Calculated properties

Task: estimate the r²SCAN result for Mg3Pd3Ga8 (Immm, No. 71).
Answer: nearest neighbours (Ga–Ga) 2.49 Å, nearest neighbours (Pd–Ga) 2.56 Å, nearest neighbours (Mg–Pd) 2.76 Å and nearest neighbours (Mg–Ga) 2.93 Å

Task: estimate the r²SCAN+SOC result for electrons in LaY3(BO3)4 (R32) (remark: The electrons are so heavy that they may hop rather than move in bands, which the calculation assumes).
Answer: Seebeck coefficient at 600 K (doping 1e+18 per cm³) -808 μV/K, Seebeck coefficient at 600 K (doping 1e+19 per cm³) -609 μV/K, Seebeck coefficient at 600 K (doping 1e+20 per cm³) -411 μV/K and Seebeck coefficient at 600 K (doping 1e+21 per cm³) -210 μV/K

Q: What does r²SCAN+rVV10 give for Pmc21 AlGaN2(100) [wurtzite (11-20)] on I4/mmm KAgO(101)?
A: The work of separation is 0.998 J/m², the shortest distance across is 1.79 Å and the interface dipole is 2.11 eV.

Task: estimate the DD-RSH-CAM result for antisite Ge on the Sc sublattice (Ge_{Sc}) in thortveitite-type Sc2Ge2O7 (remark: The perfect crystal gains by a distortion that a defect or a carrier set off in another calculation, so it is probably unstable at 0 K, and these numbers are for the undistorted form).
Answer: transition level above valence band (+1/-1) 5.23 eV and transition level below conduction band (+1/-1) 2.81 eV

Task: estimate the r²SCAN result for ordered Hg0.5Cd0.5S0.75Se0.25 (Pmm2, No. 25).
Answer: volume 26.6 Å³/atom

Q: What does r²SCAN+rVV10 give for Ir2O5 (C2/c, No. 15)?
A: The largest atomic moment is 0.26 μB, the magnetisation is 0.00 T, the size of the spin polarisation at Fermi level is 0.00 % and the lead of parallel spins over the best other order is -11 meV per magnetic atom.

Q: What does r²SCAN+rVV10 give for La2OTe2 (Ibam, No. 72) (at T = 300 K)?
A: The frequency below which heat is carried (50%) is 42 cm-1 and the frequency below which heat is carried (90%) is 113 cm-1.

Task: estimate the r²SCAN+SOC result for BaAgF6 (P-1, No. 2).
Answer: orbital moments (spins along [−0.21 1 0.71], Ag) 0.004 μB and orbital moments (spins along [1 0.20 0.37], Ag) 0.064 μB

Task: estimate the r²SCAN result for Sr2Pt3Ga4Sn (P-4m2, No. 115).
Answer: states at Fermi level with spin-orbit coupling 0.46 per eV per atom

Q: What does r²SCAN give for BaCdBi2 (I4/mmm, No. 139)?
A: The density is 8.07 g/cm³, the energy above competing phases is -13 meV/atom, the cohesive energy is 2.58 eV/atom and the states at Fermi level is 0.15 per eV per atom.
As measured, it has a density of 8.27 g/cm³ (SrZnBi2 type, single crystal, X-ray density, X-ray diffraction).

Q: What does r²SCAN+rVV10 give for ScNbF7 (P4_2/mnm, No. 136)?
A: The formation energy is -3.67 eV/atom.

Q: What does r²SCAN give for SrCuZn2Al (Imm2, No. 44)?
A: The mean Bader charge (Sr) is 1.36 e, the mean Bader charge (Cu) is -1.11 e, the mean Bader charge (Zn) is -0.50 e and the mean Bader charge (Al) is 0.75 e.